DFT results

NbW$_3$ [No. 131]; PBEsol+DMFT; Sommerfeld parameter γ: 6.680 mJ/(mol K²)
Z phase (NbCrN), shear strain of +3% between the [100] and [001] directions; PBEsol+DMFT; Sommerfeld parameter γ: 3.258 mJ/(mol K²)
WNi$_3$Zn$_2$ [No. 123]; PBEsol+DMFT; Sommerfeld parameter γ: 8.196 mJ/(mol K²)
Ti$_2$GeAsTe$_2$ [No. 115], in the Ti$_2$SiAsTe$_2$ lattice; PBEsol+DMFT; Sommerfeld parameter γ: 6.156 mJ/(mol K²)
NbCo$_2$ [No. 194], (10$\bar{1}$0) in-plane biaxial strain of -3%; PBEsol+DMFT; Sommerfeld parameter γ: 18.048 mJ/(mol K²) [experiment: unstrained NbCo2 (MgCu2 type, Fd-3m): Sommerfeld coefficient = 18.9 mJ/(mol K²)]
HfRh [No. 51]; PBEsol+DMFT; Sommerfeld parameter γ: 4.040 mJ/(mol K²) [experiment: HfRh (phase not stated): Sommerfeld coefficient = 2.5 mJ/(mol K²) (annealed 2 h at 1300 °C, low-temperature specific heat)]
Mo5V3 [Cmmm]; PBEsol+DMFT; Sommerfeld parameter γ: 13.208 mJ/(mol K²)
Ca$_2$PdCuN$_2$ [No. 47]; PBEsol+DMFT; Sommerfeld parameter γ: 12.372 mJ/(mol K²)
SrRhGa [No. 129]; PBEsol+DMFT; Sommerfeld parameter γ: 2.043 mJ/(mol K²)
Ni$_7$Cu$_2$ [No. 162], at 8 gigapascals; PBEsol+DMFT; Sommerfeld parameter γ: 114.12 mJ/(mol K²)
IrPdSi$_2$(010) surface [No. 26], 12.1 Å thin film; PBEsol+DMFT; Sommerfeld parameter γ: 1.888 mJ/(mol K²)
Cr$_3$Bi$_2$ [No. 166]; PBEsol+DMFT; Sommerfeld parameter γ: 11.290 mJ/(mol K²)
Rh2AlSi2 [C2/m]; PBEsol+DMFT; Sommerfeld parameter γ: 2.620 mJ/(mol K²)
V$_2$RhC [No. 194]; PBEsol+DMFT; Sommerfeld parameter γ: 9.532 mJ/(mol K²)
Ca2ReNi2 [C2/m], on the lattice of Ca2MnNi2; PBEsol+DMFT; Sommerfeld parameter γ: 13.785 mJ/(mol K²)
MoPt$_4$ [No. 166]; PBEsol+DMFT; Sommerfeld parameter γ: 12.110 mJ/(mol K²)
YNi$_2$GeP [No. 107]; PBEsol+DMFT; Sommerfeld parameter γ: 5.595 mJ/(mol K²)
dimolybdenum nitride (Mo$_2$N) [No. 162]; PBEsol+DMFT; Sommerfeld parameter γ: 5.754 mJ/(mol K²)
W$_2$TiS$_2$Se$_4$ [No. 156], -3.6% axial strain in the [11$\bar{2}$0] direction; PBEsol+DMFT; Sommerfeld parameter γ: 2.718 mJ/(mol K²)
NbZnCd$_2$ [No. 123]; PBEsol+DMFT; Sommerfeld parameter γ: 4.280 mJ/(mol K²)
V3Si5C8 [P3m1], on the lattice of Ta3Si5C8; PBEsol+DMFT; Sommerfeld parameter γ: 23.81 mJ/(mol K²)
A15 trichromium silicide (Cr3Si); PBEsol+DMFT; Sommerfeld parameter γ: 8.084 mJ/(mol K²)
VCo4Al5 [P4/mmm], (101) surface, 5.5 Å film; PBEsol+DMFT; Sommerfeld parameter γ: 65.16 mJ/(mol K²)
CsCl-type nickel monoaluminide (NiAl), -2% axial strain in the [110] direction; PBEsol+DMFT; Sommerfeld parameter γ: 1.974 mJ/(mol K²)
ordered Hf$_{0.5}$Zr$_{0.5}$RuCo$_4$ [No. 115]; PBEsol+DMFT; Sommerfeld parameter γ: 80.64 mJ/(mol K²)
RhNi3 [P63/mmc], (0001) surface, 4.1 Å film; PBEsol+DMFT; Sommerfeld parameter γ: 82.28 mJ/(mol K²)
ZrV$_5$Ga$_2$N$_2$ [No. 38]; PBEsol+DMFT; Sommerfeld parameter γ: 24.58 mJ/(mol K²)
ordered MnGaAl$_{0.5}$In$_{0.5}$ [No. 8]; PBEsol+DMFT; Sommerfeld parameter γ: 32.88 mJ/(mol K²)
MnAl$_4$ [No. 229]; PBEsol+DMFT; Sommerfeld parameter γ: 14.205 mJ/(mol K²)
Co$_3$Cu$_5$ [No. 123]; PBEsol+DMFT; Sommerfeld parameter γ: 91.60 mJ/(mol K²)
Co2Cu3In5 [P3m1], at 12 GPa; PBEsol+DMFT; Sommerfeld parameter γ: 35.42 mJ/(mol K²)
Sr$_2$NiP [No. 38], in the Ca$_2$NiP lattice; PBEsol+DMFT; Sommerfeld parameter γ: 6.644 mJ/(mol K²)